Task: estimate the r2SCAN+U+rVV10 result for C$_{14}$H$_{18}$Co$_{2}$N$_{2}$O$_{14}$ (No. 2).
Answer: effective hole mass along a direction 2° from the a axis 10 mₑ and hole effective mass at 18° from the normal to the ac plane 35 mₑ

Task: estimate the HSE06 result for SrAgAsO4 (Cmcm).
Answer: calculated band gap 3.18 eV

Task: estimate the PBEsol + SOC result for HfAg (P4/nmm).
Answer: λ 0.25, proportion of the total e-ph coupling strength λ carried by the three lowest-lying branches 46 %, superconducting transition temperature 0.00 K, superconducting critical temperature T$_{c}$ (anisotropic calculation) 0.00 K, electronic heat capacity coefficient renormalised by electron-phonon coupling 3.2 mJ/(K² mol of formula units) and DOS at E$_{F}$ summed over both spin channels 0.54 per eV per atom

Q: What does r²SCAN give for PdCuPTe$_{2}$ (No. 36)?
A: The atomic volume is 21.9 Å³/atom.

Task: estimate the r2SCAN with hybrid band edges result for an amorphous Nd$_{0.6}$Sc$_{0.4}$O$_{1.5}$/4H-SiC gate stack (remark: a learned potential made the glass; 4f levels left out).
Answer: hole injection barrier 2.09 eV

Q: What does r2SCAN+rVV10 give for Cd$_{3}$SeS$_{2}$ (No. 43)?
A: The K/μ is 3.86, the v$_{l}$ is 3.98 km s⁻¹, the transverse elastic wave velocity v$_{t}$ is 1.75 km s⁻¹, the average sound velocity is 1.97 km s⁻¹, the θ$_{Debye}$ is 198 K and the theoretical minimum κ$_{L}$ is 0.47 W m-1 K-1.

Q: What does r2SCAN+U give for BaMoSbO$_{6}$ (No. 149)?
A: The conduction-band density-of-states effective mass is 15 mₑ, the effective density of states in the conduction band at 300 K is 1.4e+21 cm⁻³, the splitting between the lowest CB and the next like-spin CB is 0.02 eV, the hole effective mass is 4.3 mₑ, the effective hole mass for density of states calculations is 4.9 mₑ and the VB effective density of states at 300 K is 2.7e+20 cm⁻³.

Q: What does HSE06 give for Fe on In's site in In2Se3 (Cc) (site 4a at 0.03 0.26 0.5)?
A: The (0/-) thermodynamic transition level above the valence band edge is 0.79 eV and the (0/-) thermodynamic transition level below the conduction band edge is 0.69 eV.

Q: What does r²SCAN give for Ag$_{2}$ZnGa$_{2}$ (No. 36)?
A: The atomic volume is 17.0 Å³/atom.

Task: estimate the r2SCAN+rVV10 result for the IrO$_{2}$(101)/Zr$_{3}$Al$_{3}$C$_{5}$(0001) interface.
Answer: work of separation 3.64 J/m2, minimum distance across the interface d$_{min}$ 1.76 Å and Φ(film) − Φ(substrate) 2.61 eV

Q: What does r²SCAN give for Ag$_{2}$Au$_{9}$Sb (No. 123)?
A: The mean imaginary dielectric constant ε₂ due to interband transitions at wavelengths of 800 to 2500 nm is 53.

Task: estimate the HSE06 result for In4N2PAs (Pm) (+6.75% shear strain between [010] and [001]) (remark: without LO-TO splitting).
Answer: maximum zone-center phonon frequency (no LO-TO splitting) 509 cm-1

Q: What does BEEF-vdW give for Sr$_{4}$Zn (No. 139) (-1.2% (100) biaxial strain)?
A: The atomic volume is 44.2 Å³/atom.

Task: estimate the HSE06 result for V$_{Al}$ in BaAl$_{4}$S$_{7}$ (No. 31) (Wyckoff site 4b, x = 0.25, y = 0.18, z = 0.42).
Answer: (-/3-) thermodynamic transition level above the valence band edge 2.16 eV and (-/3-) thermodynamic transition level below the conduction band edge 1.99 eV

Q: What does GGA-PBEsol give for BaAu2VSe4 (I222) (spins alternating (001) planes)?
A: The density of electronic states g(E) within roughly 0.4 eV on either side of the Fermi level is 0.364 states/eV per atom, the maximum site-projected spin moment is 0.986 μ_B and the ΔE with respect to the FM-initialized state is 31.99 meV per V atom.

Task: estimate the r²SCAN result for La$_{3}$Mg$_{2}$Au$_{3}$In (No. 38).
Answer: 5s orbital population per In atom (occupied states) 1.3, occupied In 5s band center relative to the Fermi level -5.44 eV, 5p orbital population per In atom (occupied states) 2.5 and occupied In 5p band center relative to the Fermi level -2.02 eV